First-principles data

## Cd₄OF₆ [P4₂/nmc, #137]
r2SCAN meta-GGA results
net magnetization: 0.00 μB/atom

## HfCu₂Ba₂S₅ [C2/m, #12], electrons in the conduction band
HSE06+SOC results
300 K Seebeck coefficient when doped to 1e+18 carriers per cubic centimeter: -447 uV/K
300 K Seebeck coefficient when doped to 1e+19 carriers per cubic centimeter: -254 uV/K
300 K Seebeck coefficient when doped to 1e+20 carriers per cubic centimeter: -100 uV/K
300 K Seebeck coefficient when doped to 1e+21 carriers per cubic centimeter: -26 uV/K

## InPt₉Pd₂ [P4/mmm, #123]
r2SCAN meta-GGA results
unscreened free-electron (Drude) plasma energy: 4.93 eV
lowest principal unscreened plasma frequency: 3.82 eV
−Re(ε)/Im(ε) at a wavelength of 633 nm: 0.99
fraction of incident sunlight absorbed by an opaque specimen: 24 %
daylight transmittance of a 10 nm film: 20 %
width of the photon-energy range with hyperbolic dispersion: 0.00 eV

## Fe₆MnGe₆ [P6/mmm, #191]
r2SCAN meta-GGA results
one-dimensional rms displacement of Mn atoms at 298 K: 0.136 Å
one-dimensional rms displacement of Fe atoms at 298 K: 0.067 Å
one-dimensional rms displacement of Ge atoms at 298 K: 0.077 Å

## Bi₂Sr₆NSe [P2₁/c, #14]
r2SCAN+rVV10 results
average atomic basin volume of strontium from Bader analysis: 22.5 Å^3
average atomic basin volume of bismuth from Bader analysis: 66.8 Å^3
average atomic basin volume of nitrogen from Bader analysis: 22.6 Å^3
average atomic basin volume of selenium from Bader analysis: 39.3 Å^3

## Fe₄MnSc [F4̄3m, #216]
r2SCAN meta-GGA results
imaginary dielectric function ε_2 (interband only) at 3 eV: 13
imaginary dielectric function ε_2 (interband only) at 5 eV: 8.7

## GaRhLa₃ [C2/m, #12]
r2SCAN meta-GGA results
density of states at the Fermi energy: 0.75 per eV per atom

## TiSnPtS6 [R3], sheet, 1 layer
rVV10 results
cleavage energy E_cl: 0.38 J/m^2